Computed values

Q: What does r2SCAN+U give for CuSiO3 (copper metasilicate) (Pmma, no. 51)?
A: The total spin moment per formula unit is 0.00 μB.

Task: estimate the DFT (PBE) result for IrNi2Au (Pmmm, no. 47) (remark: doubtful; another spin order may be lower).
Answer: total spin moment per formula unit 0.94 μB

Task: estimate the HSE06 hybrid DFT result for TiTa2V2O10 (P-42_1m, no. 113) (remark: the magnetic order is undecided).
Answer: total spin moment per formula unit 0.00 μB

Task: estimate the DFT (PBEsol) result for Co3NiCu8 (P-3m1, no. 164) (remark: other calculations of this phase find no net moment).
Answer: total spin moment per formula unit 4.58 μB

Task: estimate the r2SCAN meta-GGA result for Ti7WN8 (Fm-3m).
Answer: total spin moment per formula unit 0.00 μB

Task: estimate the r2SCAN meta-GGA result for VCr2Cu (Cmme).
Answer: total spin moment per formula unit 0.00 μB

Task: estimate the BEEF-vdW result for UPdGa (P-62m, no. 189) (remark: other calculations of this phase find no net moment).
Answer: total spin moment per formula unit 2.42 μB

Task: estimate the r2SCAN meta-GGA result for NiPd2 (I4/mmm, no. 139).
Answer: total spin moment per formula unit 1.61 μB